Simulation summary

crystal; space group; case; theory; remark; result; measured
zinc-blende CdSe; F-43m; -1% biaxial strain in the (001) plane; PBE; -; "hole mass (harmonic mean over directions) 0.158 m_e; energy relative to the unstrained cell 0.633 meV/atom; mean in-plane stress, positive in tension -0.355 GPa"; unstrained CdSe (P63mc): hole mass 0.6 m_e
rhombohedral KNbO3; R3m; at 6 GPa; WC; doubtful; hole mass (harmonic mean over directions) 1.440 m_e; -
GaBP2; P3m1; -; r²SCAN; -; hole mass (harmonic mean over directions) 0.320 m_e; -
Zn2InAl3O8; R-3m; at 4 GPa; PBEsol; -; hole mass (harmonic mean over directions) 1.763 m_e; -
AlB2P2As; I-4m2; -; mBJ; -; hole mass (harmonic mean over directions) 0.345 m_e; -
Cs3LiF4; Pm-3m; -; optB88-vdW; doubtful; hole mass (harmonic mean over directions) 1.760 m_e; -
Si3GeN4SeO; P1; +0.75% biaxial strain in the (100) plane; PBEsol; doubtful; hole mass (harmonic mean over directions) 1.621 m_e; -
KMgP; P4/nmm; -; PBE; doubtful; hole mass (harmonic mean over directions) 0.769 m_e; -